First-principles data

* MgGaAlF6 (P312): DFT (r2SCAN) volume 14.1 Å³/atom